Simulation summary

* Cu₂CdSiS₄ in No. 7, keeping the Cu₂ZnSiS₄ lattice: r2SCAN minimum optical phonon frequency ω_min at the Γ point (imaginary modes negative) 49.35 cm⁻¹
* Ba2AgCu in R3m: BEEF-vdW minimum optical phonon frequency ω_min at the Γ point (imaginary modes negative) 49.32 cm⁻¹
* ordered SnGe₁.₅Si₀.₅N₄ in No. 160, uniaxially strained by -0.75% along [0001]: r2SCAN minimum optical phonon frequency ω_min at the Γ point (imaginary modes negative) 120.9 cm⁻¹, mean phonon thermal conductivity κph at a temperature of 300 K 15.14 W/(m·K), basal-plane (⊥ c) lattice thermal conductivity at room temperature 14.42 W/(m·K), lattice thermal conductivity parallel to c (300 K) 16.59 W/(m·K), mean κ_lat of the monoisotopic crystal at room temperature 15.60 W/(m·K)
* In₆GaSb₂As₅ in No. 160: PET-OMAD-S (machine-learned potential) minimum optical phonon frequency ω_min at the Γ point (imaginary modes negative) 22.85 cm⁻¹, mean phonon thermal conductivity κph at a temperature of 300 K 8.663 W/(m·K), basal-plane (⊥ c) lattice thermal conductivity at room temperature 9.255 W/(m·K), lattice thermal conductivity parallel to c (300 K) 7.481 W/(m·K), mean κ_lat of the monoisotopic crystal at room temperature 8.690 W/(m·K)